DFT results

* zinc blende AlAs (#216): r²SCAN net magnetic moment 0.00 μB/formula unit